At the r²SCAN+rVV10 with HSE06 band edges level, Se-site N in tetragonal ordered Mg0.25Cd0.25Zn0.5Se (I-42m, tetragonal) (in the growth that favours it most) (remark: further charges may be stable) shows a defect formation energy at the valence band maximum (q = +1) of 3.51 eV, a defect formation energy at the valence band maximum (q = 0) of 2.99 eV and a defect formation energy at the valence band maximum (q = -1) of 3.33 eV.
According to r²SCAN+rVV10 with HSE06 band edges, Te-site N in orthorhombic ordered CdTe0.75Se0.25 (Pmm2, orthorhombic) (site 2g at 0 0.26 0.76, in the growth that favours it most) has a defect formation energy at the valence band maximum (q = +1) of 4.28 eV, a defect formation energy at the valence band maximum (q = 0) of 3.51 eV and a defect formation energy at the valence band maximum (q = -1) of 3.55 eV.
At the r²SCAN with HSE06 band edges level, Ga-site Sn in monoclinic Ga2O3 (site 4i at 0.34 0 0.19, in the growth that favours it most) shows a defect formation energy at the valence band maximum (q = +1) of -2.84 eV and a defect formation energy at the valence band maximum (q = 0) of 1.30 eV.
According to r²SCAN+rVV10 with HSE06 band edges, In-site Sn in orthorhombic InKBr4 (Pnna, orthorhombic) (in the growth that favours it most) has a defect formation energy at the valence band maximum (q = +1) of -1.10 eV, a defect formation energy at the valence band maximum (q = 0) of 1.14 eV and a defect formation energy at the valence band maximum (q = -1) of 3.68 eV.
At the r²SCAN with HSE06 band edges level, S on Ge's site in Ag8GeS6 (Pna21) (in the growth that favours it most) (remark: further charges may be stable) shows a defect formation energy at the valence band maximum (q = +2) of 0.60 eV, a defect formation energy at the valence band maximum (q = +1) of 0.97 eV and a defect formation energy at the valence band maximum (q = 0) of 1.57 eV.
According to r²SCAN with HSE06 band edges, Li on Zn's site in BeZnGe2As4 (I-42m) (in the growth that favours it most) has a defect formation energy at the valence band maximum (q = 0) of 0.96 eV and a defect formation energy at the valence band maximum (q = -1) of 0.98 eV.
At the r²SCAN+rVV10 with HSE06 band edges level, a Se monovacancy in trigonal SrRa2Se3 (P-3m1, trigonal) (site 2d at 1/3 2/3 0.85, in the growth that favours it most) (remark: further charges may be stable) shows a defect formation energy at the valence band maximum (q = +2) of -3.67 eV, a defect formation energy at the valence band maximum (q = +1) of -2.12 eV and a defect formation energy at the valence band maximum (q = 0) of 0.56 eV.
At the r²SCAN with HSE06 band edges level, antisite N on the Al sublattice in monoclinic ordered In0.75Al0.25N (Cm, monoclinic) (in equilibrium with the phases into which the crystal would decompose) shows a defect formation energy at the valence band maximum (q = +2) of 3.84 eV, a defect formation energy at the valence band maximum (q = +1) of 4.95 eV and a defect formation energy at the valence band maximum (q = -2) of 8.68 eV.
At the r²SCAN+rVV10 with HSE06 band edges level, Se-site O in monoclinic AuAgTeSe3 (P2_1/m, monoclinic) (site 4f at 0.06 0.01 0.29, in the growth that favours it most) shows a defect formation energy at the valence band maximum (q = 0) of 1.68 eV and a defect formation energy at the valence band maximum (q = -2) of 2.95 eV.
At the r²SCAN+rVV10 with HSE06 band edges level, a P monovacancy in monoclinic SnCdSbP (Cc, monoclinic) (in the growth that favours it most) (remark: further charges may be stable) shows a defect formation energy at the valence band maximum (q = 0) of 1.42 eV and a defect formation energy at the valence band maximum (q = -1) of 1.49 eV.
According to r²SCAN with HSE06 band edges, a native O interstitial in cubic ZnO (F-43m, cubic) (in the growth that favours it most) (remark: further charges may be stable) has a defect formation energy at the valence band maximum (q = 0) of 3.25 eV, a defect formation energy at the valence band maximum (q = -1) of 5.81 eV and a defect formation energy at the valence band maximum (q = -2) of 8.58 eV.
At the r²SCAN with HSE06 band edges level, Bi-site Eu in monoclinic BiBO3 (P2_1/c, monoclinic) (in the growth that favours it most) shows a defect formation energy at the valence band maximum (q = 0) of 0.53 eV, a defect formation energy at the valence band maximum (q = -1) of 2.99 eV and a defect formation energy at the valence band maximum (q = -2) of 6.93 eV.
According to r²SCAN with HSE06 band edges, an O monovacancy in trigonal SnSrTeO6 (P312, trigonal) (in the growth that favours it most) (remark: further charges may be stable) has a defect formation energy at the valence band maximum (q = +2) of -2.34 eV, a defect formation energy at the valence band maximum (q = +1) of -0.40 eV and a defect formation energy at the valence band maximum (q = 0) of 1.95 eV.
According to r²SCAN with HSE06 band edges, O-site C in orthorhombic PbOHI (Pnma, orthorhombic) (in equilibrium with the phases into which the crystal would decompose) has a defect formation energy at the valence band maximum (q = -2) of 9.18 eV.
At the r²SCAN with HSE06 band edges level, As-site C in clinosafflorite (CoAs2) (site 4e at 0.16 0.13 0.83, in the growth that favours it most) shows a defect formation energy at the valence band maximum (q = 0) of 3.59 eV and a defect formation energy at the valence band maximum (q = -1) of 3.60 eV.
At the r²SCAN with HSE06 band edges level, Th-site Sm in tetragonal ThOSe (P4/nmm, tetragonal) (in the growth that favours it most) shows a defect formation energy at the valence band maximum (q = 0) of 0.64 eV and a defect formation energy at the valence band maximum (q = -1) of 0.65 eV.
According to r²SCAN+rVV10 with HSE06 band edges, Sb-site Sn in orthorhombic Al2Ca5Sb6 (Pbam, orthorhombic) (site 4h at 0.02 0.4 0.5, in the growth that favours it most) has a defect formation energy at the valence band maximum (q = +1) of 0.42 eV, a defect formation energy at the valence band maximum (q = 0) of 0.38 eV and a defect formation energy at the valence band maximum (q = -1) of 0.67 eV.
At the r²SCAN with HSE06 band edges level, Nd-site Zr in monoclinic Er3NdS6 (P2_1/m, monoclinic) (in the growth that favours it most) (remark: further charges may be stable) shows a defect formation energy at the valence band maximum (q = +2) of -0.07 eV, a defect formation energy at the valence band maximum (q = +1) of -0.55 eV and a defect formation energy at the valence band maximum (q = 0) of 0.92 eV.
At the r²SCAN with HSE06 band edges level, an O monovacancy in fresnoite (TiBa2Si2O8) (site 2a at 0 0 0.78, in the growth that favours it most) (remark: further charges may be stable) shows a defect formation energy at the valence band maximum (q = +2) of -7.52 eV, a defect formation energy at the valence band maximum (q = +1) of -3.56 eV and a defect formation energy at the valence band maximum (q = 0) of 1.33 eV.
At the r²SCAN with HSE06 band edges level, Se vacancy in Sc2Se3 (Fddd) (site 16e at 0.37 0.12 0.12, in the growth that favours it most) (remark: further charges may be stable) shows a defect formation energy at the valence band maximum (q = +2) of -0.56 eV, a defect formation energy at the valence band maximum (q = +1) of 0.83 eV and a defect formation energy at the valence band maximum (q = 0) of 2.27 eV.
According to r²SCAN+rVV10 with HSE06 band edges, a native In interstitial in zincblende InSb (in the growth that favours it most) has a defect formation energy at the valence band maximum (q = +1) of 1.07 eV and a defect formation energy at the valence band maximum (q = 0) of 1.43 eV.
According to r²SCAN with HSE06 band edges, Mg-site Li in tetragonal ZrMgN2 (I4_1/amd, tetragonal) (in the growth that favours it most) has a defect formation energy at the valence band maximum (q = 0) of 1.98 eV and a defect formation energy at the valence band maximum (q = -1) of 1.98 eV.
According to r²SCAN with HSE06 band edges, O vacancy in Li2PdO2 (Immm) (in the growth that favours it most) (remark: further charges may be stable) has a defect formation energy at the valence band maximum (q = +1) of 1.98 eV, a defect formation energy at the valence band maximum (q = 0) of 1.77 eV and a defect formation energy at the valence band maximum (q = -1) of 4.22 eV.
According to r²SCAN with HSE06 band edges, Mg on Al's site in AlVO4 (C2/m) (in the growth that favours it most) has a defect formation energy at the valence band maximum (q = +1) of 2.51 eV, a defect formation energy at the valence band maximum (q = 0) of 2.71 eV and a defect formation energy at the valence band maximum (q = -1) of 3.46 eV.